Simulation summary

Within r²SCAN+rVV10, CaTe (Pm-3m) is found to have a formation energy of -1.58 eV/atom. In the lab, CaTe (B1, Fm-3m) shows a formation enthalpy of -263.6 kJ/mol (298.15 K). Li2GeS3 (lithium metathiogermanate) (Imm2, No. 44) was studied in r2SCAN, where its formation energy equals -1.01 eV/atom. Within LDA, HfZrSi2O8 (I-4m2) is found to have a formation energy of -3.61 eV/atom. Cs2TlBiI6 (Fm-3m) was studied in r2SCAN, where its formation energy equals -1.08 eV/atom. MnLi3P2 (I-42d, No. 122) was studied in r2SCAN, where its formation energy equals -0.70 eV/atom. Within r²SCAN+rVV10, Na2(BF4)F (I41/amd) is found to have a formation energy of -3.10 eV/atom. SnS (R-3m) was studied in r²SCAN+rVV10, where its formation energy equals -0.42 eV/atom. As measured, SnS (Pnma) has a formation enthalpy of -100 kJ/mol (298 K). TiCo2NiO5 (P1, No. 1) was studied in r²SCAN+U, where its formation energy equals -1.85 eV/atom.